Calculated properties

[PBEsol+SOC] Ni2PdSb6 (space group P-31m): temperature coefficient of resistivity at 300 K = 0.35 % per K, ρ(77 K) = 4.1 μΩ·cm, lowest 8 nm nanowire resistivity among the three axes at 300 K = 37 μΩ·cm, current-weighted average electron MFP ⟨ℓ⟩ at 300 K = 12 nm, transport relaxation time τ_tr (Drude model, 300 K) = 18 fs, electronic thermal conductivity from the Wiedemann–Franz law at 300 K = 34 W/(m·K)